DFT results

formula  symmetry  functional  remark  result
Cs₂InBiI₆  No. 225  r²SCAN  -  unit cell volume 1989 Å³; number of formula units Z 4
MgSnF₆  No. 225  LDA  -  unit cell volume (32 atoms) 475.0 Å³
V₅ZnAl₄  No. 123  r²SCAN  -  unit cell volume (Z = 1) 143.6 Å³
Y₂CuGe₄O₁₂  No. 2  HSE06  -  unit cell volume (Z = 1) 252.9 Å³
Na₅YbNbP₄  No. 9  r²SCAN  -  unit cell volume 1044 Å³; number of atoms in the cell 44; volume per atom 23.73 Å³
Tl₂Te₅  No. 12  r²SCAN  -  unit cell volume 508.8 Å³; number of atoms in the cell 14
Ca₂Rh₃P  No. 166  r²SCAN+D3(BJ)  -  unit cell volume (hexagonal axes, 18 atoms) 295.3 Å³
In2SbAs  I-42d  PBEsol  -  unit cell volume 390.4 Å³; number of formula units Z 4; volume per atom 24.40 Å³
TaMo₂  No. 139  r²SCAN  -  unit cell volume 97.92 Å³; number of atoms in the cell 6; volume per atom 16.32 Å³
InAl3As4  P3m1  SOGGA  -  unit cell volume 191.7 Å³; number of formula units Z 1; volume per atom 23.96 Å³
In₃AlSbAs₃  No. 38  r²SCAN+rVV10  -  unit cell volume 452.4 Å³; number of formula units Z 2
Pd₄AsN₇  No. 146  r²SCAN  -  unit cell volume (hexagonal axes, 36 atoms) 437.3 Å³
ordered MgSi₀.₅Sn₀.₅  No. 139  r²SCAN+D3(BJ)  -  unit cell volume (8 atoms) 159.4 Å³; volume per atom 19.93 Å³
ordered Sn₁.₅Ge₁.₅N₄  No. 146  revPBE+D3(BJ)  -  unit cell volume (hexagonal axes) 550.1 Å³; number of atoms in the cell 42
Rb₃Y₂InO₆  No. 12  r²SCAN  -  unit cell volume (24 atoms) 397.9 Å³
WHf3Te8  Imm2  rev-vdW-DF2  -  unit cell volume (Z = 2) 690.4 Å³
ordered Sr₀.₅Ca₀.₅NiAl₃  No. 38  r²SCAN  -  unit cell volume 381.2 Å³; number of atoms in the cell 20
L12 LiAl₃  -  HSE06  -  unit cell volume 64.80 Å³; number of formula units Z 1; volume per atom 16.20 Å³
K2MgC2O6  R-3m  HSE06  -  unit cell volume (hexagonal axes) 404.6 Å³; number of formula units Z 3; volume per atom 12.26 Å³
KAg₂F₇  No. 5  r²SCAN  -  unit cell volume 315.8 Å³; number of formula units Z 2
Mn₃IrN  No. 221  r²SCAN  doubtful  unit cell volume 51.99 Å³; number of formula units Z 1
NiAu₈  No. 139  revTPSS  -  unit cell volume (18 atoms) 293.0 Å³
LaYN₂  No. 123  PBE  -  unit cell volume 67.25 Å³; number of formula units Z 1
TiCoFe₄  No. 216  vdW-DF2  doubtful  unit cell volume 307.6 Å³; number of atoms in the cell 24; volume per atom 12.81 Å³
Na₂PdP₂  No. 14  r²SCAN+rVV10  -  unit cell volume 177.9 Å³; number of formula units Z 2
Y₅Hf₃N₈  No. 166  r²SCAN  -  unit cell volume (hexagonal axes) 637.0 Å³; number of formula units Z 3
TiTaNbCo  No. 216  PET-OMat-S (machine-learned potential)  -  unit cell volume (Z = 4) 249.7 Å³
La₃Y₃Hg₃Mg₂Al  No. 44  r²SCAN  -  unit cell volume 671.8 Å³; number of atoms in the cell 24; volume per atom 27.99 Å³
ZnBr2  I41/acd  r²SCAN-L  -  unit cell volume 2944 Å³; number of atoms in the cell 96
EuSe2  I4/mcm  r²SCAN  -  unit cell volume 310.3 Å³; number of atoms in the cell 12
GaAsP₂Se₆  No. 146  LDA  -  unit cell volume (hexagonal axes, 30 atoms) 700.3 Å³
ZrMoN₂  No. 166  PET-OMat-S (machine-learned potential)  -  unit cell volume (hexagonal axes) 132.3 Å³; number of atoms in the cell 12; volume per atom 11.02 Å³